Calculated properties

Calculations on Mg5 Pd6 Pt1 (Immm) with r2SCAN meta-GGA yield a reflectance (450 nm) of 57 %, a reflectance (550 nm) of 61 %, a reflectance (633 nm) of 64 % and a reflectance (650 nm) of 64 %.
Calculations on CuAuAl2 (Pmm2) with r2SCAN meta-GGA yield a reflectance (450 nm) of 67 %, a reflectance (550 nm) of 69 %, a reflectance (633 nm) of 71 % and a reflectance (650 nm) of 71 %.
Calculations on Ge4 Ir3 Y2 Zn1 (P$\bar{4}$m2) with r2SCAN meta-GGA yield a reflectance (450 nm) of 38 %, a reflectance (550 nm) of 45 %, a reflectance (633 nm) of 55 % and a reflectance (650 nm) of 57 %.
Calculations on Mg5 Ni1 (C2/m) with r2SCAN meta-GGA yield a reflectance (450 nm) of 78 %, a reflectance (550 nm) of 77 %, a reflectance (633 nm) of 74 % and a reflectance (650 nm) of 73 %.
With r2SCAN meta-GGA, we obtain for Au1 Cu1 Ga1 (I4mm) a reflectance (450 nm) of 54 %, a reflectance (550 nm) of 65 %, a reflectance (633 nm) of 80 % and a reflectance (650 nm) of 81 %.
With r2SCAN meta-GGA, we obtain for CaPtZn11 (C2/m) a reflectance (450 nm) of 64 %, a reflectance (550 nm) of 68 %, a reflectance (633 nm) of 71 % and a reflectance (650 nm) of 72 %.
Calculations on B4 Pt4 Sr1 (I4/m) with r2SCAN meta-GGA yield a reflectance (450 nm) of 48 %, a reflectance (550 nm) of 54 %, a reflectance (633 nm) of 52 % and a reflectance (650 nm) of 52 %.
With r2SCAN meta-GGA, we obtain for Co4Ni (I4/m) a reflectance (450 nm) of 58 %, a reflectance (550 nm) of 61 %, a reflectance (633 nm) of 65 % and a reflectance (650 nm) of 66 %.